Hf2Se (P63/mmc)
functional: r²SCAN
unit-cell volume: 125.3 Å³
number of atoms in the cell: 6

Cs2HgTeS (Pmc2_1)
functional: PBEsol
volume of the unit cell: 412.0 Å³
number of formula units Z: 2

GaSeF (C2/m)
functional: SevenNet-l3i5+D3(BJ) (machine-learned potential)
unit-cell volume (12 atoms): 218.5 Å³

Al2NP (Pmc21)
functional: PBEsol
unit cell volume (8 atoms): 117.8 Å³